- Ni₂₀Ga₃B₆ [Fm3̄m, No. 225]: r²SCAN total magnetic moment per formula unit 0.00 μB